CuNi<sub>2</sub>(PO<sub>4</sub>)<sub>2</sub> [P2<sub>1</sub>/c] was studied in r2SCAN+U, where its formation energy relative to the convex hull equals 0.0 meV per atom and its density equals 4.35 g/cm³.
Ba<sub>2</sub>IrGa<sub>3</sub> [P6<sub>3</sub>/mmc] was studied in r2SCAN, where its plasma energy ħω_p equals 3.42 eV, its square root of the mean-square Fermi velocity equals 4.18 ×10⁵ m/s, its interconnect figure of merit ρλ equals 19.2 ×10⁻¹⁶ Ω m², its smallest intraband plasma frequency equals 2.97 eV, its largest principal plasma frequency equals 4.18 eV and its ρλ product along the best axis equals 12.8 ×10⁻¹⁶ Ω m².
Within r2SCAN+U, BaYCuCoO<sub>5</sub> [P4/nmm] is found to have an average volume of barium atoms by Bader partitioning of 21.7 Å³, an average volume of yttrium atoms by Bader partitioning of 11.9 Å³, an average volume of copper atoms by Bader partitioning of 9.9 Å³, an average volume of cobalt atoms by Bader partitioning of 8.4 Å³ and an average volume of oxygen atoms by Bader partitioning of 12.3 Å³.
Within r2SCAN, KMg<sub>4</sub>(PO<sub>4</sub>)<sub>3</sub> [Pnnm] is found to have a per-atom electron population of the occupied K(3p) states of 6.0, a DOS-weighted average of E − E<sub>VBM</sub> over occupied K 3p states of -10.91 eV, a per-atom electron population of the occupied P(3p) states of 1.0, a DOS-weighted average of E − E<sub>VBM</sub> over occupied P 3p states of -4.86 eV, a per-atom electron population of the occupied O(2p) states of 5.2 and a DOS-weighted average of E − E<sub>VBM</sub> over occupied O 2p states of -2.58 eV.